MgNi (Fd-3m)
functional: a learned potential, at 300 K with vibrations, on a structure that the potential relaxed and DFT didn't
volume at 300 K with vibrations by a learned potential: 15.21 Å³ per atom